Calculated properties

1. Cs$_4$Ca$_4$AsPSb$_2$ (Aem2, #39): DFT (PBEsol) unit cell volume 1843 Å³, number of formula units Z 4
2. PdRuSi$_2$ (P4mm, #99): DFT (r2SCAN) unit cell volume 54.54 Å³, number of atoms in the cell 4, volume per atom 13.63 Å³
3. GePb$_3$ (Pmmn, #59): MACE-MPA-0 (machine-learned potential) unit cell volume 300.2 Å³, number of formula units Z 2
4. CdHg$_5$Te$_6$ (Pm, #6): DFT (PBE) unit cell volume (Z = 1) 440.7 Å³
5. Y2Si2O7 (P21/m): PET-OMat-S (machine-learned potential) unit cell volume (Z = 2) 290.5 Å³, volume per atom 13.20 Å³
6. CuCo$_5$O$_8$ (F$\bar{4}$3m, #216): DFT (PBEsol) unit cell volume (Z = 4) 515.9 Å³, volume per atom 9.212 Å³
7. Sr$_2$BiSbV$_2$O$_{10}$ (P1, #1): DFT (PBEsol) unit cell volume (Z = 1) 248.3 Å³
8. ZrSiC$_2$ (R3m, #160): SevenNet-l3i5 (machine-learned potential) unit cell volume (hexagonal axes, 12 atoms) 166.9 Å³, volume per atom 13.91 Å³
9. Zn4SSe3 (I-42m): DFT (PBEsol) unit cell volume (16 atoms) 345.1 Å³, volume per atom 21.57 Å³
10. BaBeO$_2$ (R$\bar{3}$c, #167): HSEsol unit cell volume (hexagonal axes) 1063 Å³, number of formula units Z 18
11. UHO (F$\bar{4}$3m, #216): DFT (r2SCAN) unit cell volume (Z = 4) 163.1 Å³
12. CuHgTeI (Pmma, #51): r2SCAN+rVV10 unit cell volume (16 atoms) 492.2 Å³
13. H$_2$TaVS$_6$ (R3, #146): DFT-LDA unit cell volume (hexagonal axes) 438.0 Å³, number of formula units Z 3
14. Ca2LaMn2O7 (Cmcm): DFT (r2SCAN) unit cell volume (Z = 4) 565.9 Å³, volume per atom 11.79 Å³
15. LaYTaNbO$_8$ (P2, #3): DFT (PBEsol) unit cell volume 153.6 Å³, number of formula units Z 1
16. CaFeCoSiP (Imm2, #44): DFT (r2SCAN) unit cell volume (10 atoms) 143.7 Å³
17. NiCu3 (Cmmm): DFT (PBEsol) unit cell volume (Z = 2) 88.15 Å³, volume per atom 11.02 Å³
18. In$_2$TeS (Fmmm, #69): PET-MAD-S 1.6 (machine-learned potential) unit cell volume 958.2 Å³, number of formula units Z 8, volume per atom 29.94 Å³
19. MnPt$_2$Ni$_9$ (Cmmm, #65): DFT (PBE) unit cell volume (24 atoms) 287.0 Å³
20. Rb$_2$YTe$_2$F (Cmmm, #65): PET-MAD-S 1.6 (machine-learned potential) unit cell volume 400.4 Å³, number of atoms in the cell 12
21. NbSe$_2$ (niobium diselenide) (R$\bar{3}$m, #166): PBE+D3(BJ) unit cell volume (hexagonal axes, Z = 3) 190.8 Å³
22. In2TeS5 (P3m1): r2SCAN+rVV10 unit cell volume 1526 Å³, number of atoms in the cell 64
23. Cs2SbBrCl4 (Cm): r2SCAN+rVV10 unit cell volume 562.1 Å³, number of formula units Z 2
24. Be$_4$SO$_3$ (Imma, #74): DFT (r2SCAN) unit cell volume 288.2 Å³, number of formula units Z 4
25. CoMn$_4$O$_8$ (R$\bar{3}$m, #166): r2SCAN+U unit cell volume (hexagonal axes, Z = 3) 452.8 Å³, volume per atom 11.61 Å³
26. Hf$_7$CN$_6$ (R$\bar{3}$m, #166): DFT (r2SCAN) unit cell volume (hexagonal axes) 488.1 Å³, number of formula units Z 3, volume per atom 11.62 Å³
27. kesterite-type CZTS: optB86b-vdW unit cell volume (16 atoms) 320.1 Å³
28. Ti$_2$Ag$_2$InGa (P$\bar{6}$m2, #187): PET-OMAD-S (machine-learned potential) unit cell volume (6 atoms) 102.2 Å³
29. GdGaO$_2$ (Pmc2$_1$, #26): DFT (r2SCAN) unit cell volume 1087 Å³, number of atoms in the cell 72
30. ZnGePSb (Cc, #9): DFT (PBEsol) unit cell volume 375.7 Å³, number of atoms in the cell 16, volume per atom 23.48 Å³
31. InGeI$_2$Br (Cm, #8): hybrid DFT (HSE06) unit cell volume 762.3 Å³, number of formula units Z 4, volume per atom 38.12 Å³
32. PbInN (P4/nmm, #129): DFT (r2SCAN) unit cell volume 123.3 Å³, number of formula units Z 2